DFT results

formula, symmetry, method, result
cubic zirconium nitride, -, r2SCAN meta-GGA, unit cell volume 96.48 Å³; number of atoms in the cell 8; volume per atom 12.06 Å³
AlB₃P₄, #187, PBE+D3, volume of the unit cell (Z = 1) 149.2 Å³
W5MoO12, P212121, r2SCAN+U, unit cell volume (Z = 4) 785.5 Å³
Al₃TlP₄, #156, DFT (PBEsol), cell volume 175.4 Å³; number of formula units Z 1
CsO₄Br, #141, HSE06 hybrid DFT, unit-cell volume (24 atoms) 506.0 Å³
PdNiF₄, #31, r2SCAN+U, volume of the unit cell 896.4 Å³; number of atoms in the cell 72
SnCs₄Ge₈, #31, r2SCAN meta-GGA, unit cell volume 982.3 Å³; number of formula units Z 2; volume per atom 37.78 Å³
dioptase (CuSiO₃·H₂O), -, "r2SCAN, at 300 K with vibrations", volume of the conventional unit cell (hexagonal axes) 1444 Å³; number of formula units Z 18
Ni₈GeSi₃, #44, DFT (PBEsol), unit cell volume 259.9 Å³; number of formula units Z 2
CuSr, #194, PBEsol+D3(BJ), unit-cell volume (Z = 4) 222.1 Å³
Ga₂ZnMgSr, #119, DFT (PBEsol), unit cell volume (10 atoms) 214.1 Å³; volume per atom 21.41 Å³
Ba2SrB2O6, R-3m, PET-OMAD-S (machine-learned potential), "cell volume (hexagonal axes, Z = 3) 485.6 Å³"